{"compound": "BaCuO2", "space_group": "Cmcm", "method": "r2SCAN", "heat capacity Cv at 50 K [J/(mol K)]": 20.8, "heat capacity Cv at 100 K [J/(mol K)]": 46.8, "heat capacity Cv at 200 K [J/(mol K)]": 74.4, "heat capacity Cv at 298 K [J/(mol K)]": 85.6, "heat capacity Cv at 600 K [J/(mol K)]": 95.6, "heat capacity Cv at 1000 K [J/(mol K)]": 98.4}
{"compound": "CaLaAgGe", "space_group": "F-43m", "method": "r2SCAN", "energy above the convex hull [meV per atom]": 65, "E_coh [eV atom⁻¹]": 3.79, "DOS(EF) [per eV per atom]": 0.30, "Sommerfeld constant without mass enhancement [mJ/(mol K²)]": 2.80, "density [g/cc]": 5.81}
{"compound": "Li2Ga", "space_group": "Cmcm", "method": "r2SCAN", "energy above the convex hull [meV per atom]": 0.0, "E_coh [eV atom⁻¹]": 2.32, "DOS(EF) [per eV per atom]": 0.21, "Sommerfeld constant without mass enhancement [mJ/(mol K²)]": 1.47, "density [g/cc]": 3.03}
{"compound": "CrBe2 Laves phase", "method": "r2SCAN", "phonon entropy Sph(50 K) [J/(mol K)]": 0.6, "phonon entropy Sph(100 K) [J/(mol K)]": 4.8, "phonon entropy Sph(200 K) [J/(mol K)]": 21.0, "phonon entropy Sph(298 K) [J/(mol K)]": 38.4, "phonon entropy Sph(600 K) [J/(mol K)]": 80.7, "phonon entropy Sph(1000 K) [J/(mol K)]": 116.7}
{"compound": "Ti2S3Te", "space_group": "P3m1", "method": "PBEsol+DMFT", "coefficient of the T-linear term in the electronic heat capacity [mJ/(mol K²)]": 4.878}
{"compound": "BaRhAuSb2", "space_group": "P4/nmm", "method": "r²SCAN+rVV10", "energy above the convex hull [meV per atom]": 71, "E_coh [eV atom⁻¹]": 4.27, "DOS(EF) [per eV per atom]": 0.41, "Sommerfeld constant without mass enhancement [mJ/(mol K²)]": 4.80, "density [g/cc]": 9.31, "ΔEf with SOC [eV atom⁻¹]": -0.775}
{"compound": "Sr2ZnSbS5", "space_group": "Cmc2_1", "method": "r2SCAN", "energy above the convex hull [meV per atom]": 84, "E_coh [eV atom⁻¹]": 3.83, "DOS(EF) [per eV per atom]": 0.36, "Sommerfeld constant without mass enhancement [mJ/(mol K²)]": 7.74, "density [g/cc]": 4.09, "ΔEf with SOC [eV atom⁻¹]": -1.337}
{"compound": "FeNi3Pd4", "space_group": "C2/m", "method": "r2SCAN", "energy above the convex hull [meV per atom]": 68, "E_coh [eV atom⁻¹]": 4.41, "DOS(EF) [per eV per atom]": 0.91, "Sommerfeld constant without mass enhancement [mJ/(mol K²)]": 17.20, "density [g/cc]": 10.41}
{"compound": "LaRhSi2", "space_group": "P21/m", "system": "(010) surface, 8.2 Å film", "method": "PBEsol+DMFT", "coefficient of the T-linear term in the electronic heat capacity [mJ/(mol K²)]": 5.732}
{"compound": "GdFe2AsN", "space_group": "Cmcm", "method": "r2SCAN", "energy above the convex hull [meV per atom]": 1, "E_coh [eV atom⁻¹]": 4.99, "DOS(EF) [per eV per atom]": 0.29, "Sommerfeld constant without mass enhancement [mJ/(mol K²)]": 3.45, "density [g/cc]": 8.31}
{"compound": "HfCuSiAs", "space_group": "P4/nmm", "method": "r2SCAN", "gravimetric heat capacity (T = 300 K) [J/g·K]": 0.274, "electronic specific heat Cel [J/(mol K)]": 0.4}
{"compound": "Ta2Cr", "space_group": "I4/mmm", "system": "(001) slab, film thickness 9.7 Å", "method": "PBEsol+DMFT", "coefficient of the T-linear term in the electronic heat capacity [mJ/(mol K²)]": 5.187}